{"compound": "monoclinic In3AsTeSe2", "space_group": "Cm", "system": "n-type conduction", "method": "HSE06 with spin–orbit coupling", "maximum S²σ/τ at 300 K [×10¹⁰ W/(m K² s)]": 1.3, "maximum S²σ/τ at 600 K [×10¹⁰ W/(m K² s)]": 4.6, "maximum S²σ/τ at 900 K [×10¹⁰ W/(m K² s)]": 12}
{"compound": "L10 MnPd", "method": "DFT-r2SCAN", "total magnetic moment per atom [μB per atom]": 0.0}